First-principles data

r²SCAN gives Mn4GeSe8 [R-3m] a nearest-neighbour Mn–Se distance of 2.52 Å and a nearest-neighbour Ge–Se distance of 2.68 Å.
PBEsol predicts that AlSr2O3H [I4mm] ((110) in-plane biaxial strain of -1.5%) has a static εr of 12.
r²SCAN predicts that Ni3Fe4Si [Immm] has a colour parameter L* of 81, a CIELAB red-green coordinate a* of 0.00, a b* value of 2 and a chroma C* of 2.
r2SCAN+rVV10 predicts that Pt(111) [Fm-3m]/SnSe(100) [Pnma] has a closest atomic contact across the interface of 2.57 Å and an interface dipole potential of 1.65 eV.
r2SCAN+rVV10 predicts that ordered Mg0.5Zn0.5Se [Cm] has a ΔE(VB1–VB2) of 0.00 eV.
r²SCAN gives a (10-10)-oriented Ni4CaB surface [P6/mmm] (terminated by Ca2Ni2 over NiB) a vacuum work function of 3.5 eV.
HSE06+SOC gives the GaSb/In0.4375Al0.5625As0.8125Sb0.1875 heterojunction, coherently strained to (001)-oriented AlAs0.3125Sb0.6875 an electron barrier from GaSb into In0.4375Al0.5625As0.8125Sb0.1875 of -0.270 eV, a hole barrier from GaSb into In0.4375Al0.5625As0.8125Sb0.1875 of 0.774 eV, a computed energy gap of GaSb of 0.671 eV and a computed energy gap of In0.4375Al0.5625As0.8125Sb0.1875 of 1.176 eV.
r2SCAN+rVV10 gives C8H12BrNO3 [P1] a ΔE_hull of 326 meV/atom, a cohesive energy per atom of 4.41 eV/atom and a volumetric mass density of 1.79 g/cm3.
r²SCAN gives AlNiBa [P213] a C_abs/V of a small sphere in water (400–700 nm) of 21 μm²/μm³ and a C_abs/V of a small sphere in water (700–1350 nm) of 5.4 μm²/μm³.
r2SCAN+rVV10 gives PbSi2CGe2 [P3m1] ((11-20) in-plane biaxial strain of +3%) a D(E) averaged from about 0.2 eV below to about 0.2 eV above EF of 0.060 states/eV per atom, an E(ε) − E(0) of 20.51 meV/atom and a mean in-plane stress σ∥ (positive = tensile) of 5.189 GPa.
r²SCAN predicts that Os2Sr6ON6 [R-3] has a magnetization M of 0.0 μ_B/atom.
r2SCAN+rVV10 predicts that a-Zr31.8La5.6O43.8N18.8 (remark: a learned potential made the glass) has a Cahill-Pohl minimum thermal conductivity at 300 K of 0.98 W m⁻¹ K⁻¹, a high-temperature limit of the Cahill-Pohl minimum thermal conductivity of 1.1 W m⁻¹ K⁻¹, a longitudinal acoustic velocity of 5.66 km s⁻¹ and a shear-wave velocity VS of 2.94 km s⁻¹.
r²SCAN predicts that In2AgY6 [P42/mnm] has a Vzz at the Ag nucleus of -2.03 ×10²¹ V/m², an Ag quadrupolar asymmetry parameter ηQ of 0.46, a Vzz at the In nucleus of -2.93 ×10²¹ V/m², an In quadrupolar asymmetry parameter ηQ of 0.71, an abs(CQ) for In of 54.8 MHz and a position of the highest-frequency peak in the indium NQR spectrum of 8.74 MHz.
r²SCAN predicts that Zr in place of Ti at the interface of C54-TiSi2(311) on Si(111) (0.43×10¹⁴ per cm²) (remark: the contact is strongly strained; an idealized interface; this method failed its lab check) has a difference in dopant formation energy, interface minus bulk C54-TiSi2 of -0.23 eV.
r2SCAN+rVV10 gives TcCs4SiS6 [P1] a formation energy of -1.2 eV/atom.
r2SCAN with HSE06 band edges gives a missing O atom in ordered Mg0.5Cd0.5O [R3m] (under growth conditions most conducive to the defect, on the 3a site at (0, 0, 0.89)) (remark: further charges may be stable) a defect formation enthalpy with the Fermi energy at midgap of 0.04 eV.